Calculated properties

Q: What does DFT (r2SCAN) give for NaTl(SO₄)₂ in C2/m?
A: The energy offset between the first and second valence bands is 0.12 eV.

Task: estimate the r²SCAN+rVV10 result for the (10-1) face of KNbPdTe₃ in P2₁/m (PdTe-terminated, with Te beneath).
Answer: direction-averaged surface stress (tensile positive) -0.2 N/m

Q: What does DFT (PBEsol) give for BaSrTe2 in R3m?
A: The stiffness matrix element C13 is 21.26 GPa, the stiffness matrix element C33 is 67.55 GPa, the stiffness matrix element C44 is 21.99 GPa, the Voigt-Reuss-Hill Poisson ratio ν_VRH is 0.275, the aggregate compressional wave velocity V_P is 3.323 km s⁻¹ and the polycrystalline transverse sound velocity is 1.850 km s⁻¹.

Task: estimate the r²SCAN+U result for K₂Ba₂Cu₅Ti₅F₃₆ in P-1.
Answer: average volume per atom 17.2 Å3/atom